compound	space group	method	polycrystalline longitudinal sound velocity [km s⁻¹]	transverse elastic wave velocity in the polycrystal [km s⁻¹]	elastic Debye temperature θD [K]
LiTaIrAl	F-43m, #216	PET-OMat-S (machine-learned potential)	5.169	2.914	394.8